compound; symmetry; functional; result
alpha-elemental tin; Fd-3m; r2SCAN+D3; "unit-cell volume 279.1 Å³; number of atoms in the cell 8"
Hf3Sc2In3; Immm; MACE-MPA-0 (machine-learned potential); "unit-cell volume 353.9 Å³; number of formula units Z 2"
CHN5O3; Cc; PET-MAD-S 1.6+D3(BJ) (machine-learned potential); "unit-cell volume (Z = 4) 440.0 Å³; volume per atom 11.00 Å³"
rubidium calcium tribromide; Pnma; r2SCAN+rVV10; "unit-cell volume 682.8 Å³; number of atoms in the cell 20"
Nb2ZrPb3O9; Pm; MACE-MPA-0 (machine-learned potential); unit-cell volume (Z = 1) 218.5 Å³
Au2PdSr6; Pnnm; r2SCAN meta-GGA; unit-cell volume (18 atoms) 738.7 Å³
BeMn5B2; I4/mcm; r2SCAN meta-GGA; unit-cell volume (Z = 4) 310.1 Å³
BaCsTeF; P4/nmm; DFT-LDA; "unit-cell volume 249.9 Å³; number of formula units Z 2"